formula	space group	system	method	remark	result
YAgSe2	P-421m	-	r²SCAN	signs depend on the cell's orientation	optical-phonon contribution to the Pockels tensor element r41 -0.38 pm/V; optical-phonon contribution to the Pockels tensor element r63 -0.26 pm/V
NbCsSBr4	C2, monoclinic	-	r²SCAN+rVV10	-	computed energy band gap 1.97 eV
NiRh7	Fm-3m	-	r²SCAN	-	stiffness coefficient c11 409 GPa; stiffness coefficient c12 196 GPa; stiffness coefficient c44 185 GPa
PbTl2Fr2	C2/c, monoclinic	-	r²SCAN	-	N_6s(EF) of Tl in states/(eV·Tl atom) 0.031; N_6p(EF) of Tl in states/(eV·Tl atom) 0.34; N_6s(EF) of Pb in states/(eV·Pb atom) 0.010; N_6p(EF) of Pb in states/(eV·Pb atom) 0.38
VNbO4	P21/c, monoclinic	-	r²SCAN+U	-	computed energy band gap 0.89 eV
MoBa2N2	R-3, rhombohedral	-	r²SCAN	-	largest atomic magnetic moment 0.02 Bohr magnetons; magnetization 0.00 T; absolute value of the spin polarization at EF 0.00 %
PtSnHfS6	P312, trigonal	-	optB88-vdW	doubtful: it includes the strain energy of another functional's geometry	ΔHf -0.93 eV/atom
SnRhCuS4	P4122, tetragonal	-	r²SCAN	-	magnetic moment per atom 0.00 μB/atom
a-O-Zr-Si (16.7 at.% Zr and 16.7 at.% Si, balance O)	-	carbon substituting for silicon	HSE	this method missed its lab check; a learned potential made the glass; only 3 of 6 sites gave a value	SD of vertical charge transition level from E_VBM across defect sites (q: +1 → 0) 0.54 eV; SD of vertical charge transition level from E_VBM across defect sites (q: -1 → 0) 1.31 eV; SD of vertical charge transition level from E_VBM across defect sites (q: -1 → -2) 0.57 eV
ordered Hf0.5Zr1.5Cu	P4mm, tetragonal	-	r²SCAN+rVV10	-	average volume per atom 18.9 Å3/atom
V3AlN	Cmcm	-	r²SCAN	-	E_coh 5.21 eV/atom; density ρ 5.39 g cm⁻³
C3H10N2TeZn	Pbcm, orthorhombic	(100) surface, H termination above CH2	r²SCAN+rVV10	-	Δz of surface H (positive away from the slab center) 0.03 Å